Computed values

We ran r²SCAN on Au1 O4 Pt1 in Cmmm and found that its volume of the conventional unit cell (Z = 2) is 136.4 Å³ and its volume per atom is 11.37 Å³. When Al1 Au1 Li1 Y1 in F-43m is calculated with PET-OMat-S (machine-learned potential), the volume of the conventional unit cell is 299.3 Å³, the number of formula units Z is 4 and the volume per atom is 18.71 Å³. When As1 Ba1 La1 Se1 in R3m is calculated with B3PW91, the volume of the conventional unit cell (hexagonal axes, Z = 3) is 396.5 Å³. When H3 K1 Pt1 in P63/mmc is calculated with PBEsol, the volume of the conventional unit cell is 146.6 Å³ and the number of atoms in the cell is 10. We ran r²SCAN+rVV10 on Ba1 O6 Te2 in Cmcm and found that its volume of the conventional unit cell (36 atoms) is 519.8 Å³. When B1 Li3 O8 P2 in P-1 is calculated with r²SCAN, the volume of the conventional unit cell (Z = 2) is 278.9 Å³. We ran GFN1-xTB (tight binding) on C7 Si1 in Cm and found that its volume of the conventional unit cell is 111.3 Å³ and its number of atoms in the cell is 16. When Li1 Na4 O12 Pu3 in Im-3m is calculated with r²SCAN, the volume of the conventional unit cell is 576.8 Å³ and the number of formula units Z is 2. We ran r²SCAN on Au1 Bi1 Cs3 Rb2 Sb1 in R3m and found that its volume of the conventional unit cell (hexagonal axes, 24 atoms) is 1067 Å³ and its volume per atom is 44.47 Å³. We ran PBEsol on orthorhombic barium fluoride in Pnma and found that its volume of the conventional unit cell (12 atoms) is 209.4 Å³. We ran r²SCAN on Au1 Ba1 In1 in P63/mmc and found that its volume of the conventional unit cell (Z = 2) is 187.3 Å³. When Hf1 Mo1 N3 Nb1 in Imm2 is calculated with vdW-DF-C09, the volume of the conventional unit cell (12 atoms) is 130.2 Å³. We ran r²SCAN on Ge6 Ho1 Mn6 in P6/mmm and found that its volume of the conventional unit cell is 188.5 Å³ and its number of atoms in the cell is 13. When delta-AuSn is calculated with r²SCAN, the volume of the conventional unit cell (4 atoms) is 92.00 Å³. We ran AM05 on Ir1 Ru1 Si2 in P4/mmm and found that its volume of the conventional unit cell is 50.77 Å³ and its number of formula units Z is 1. When nickel trichloride (NiCl3) in R-3 is calculated with rev-vdW-DF2, the volume of the conventional unit cell (hexagonal axes, 24 atoms) is 490.5 Å³ and the volume per atom is 20.44 Å³.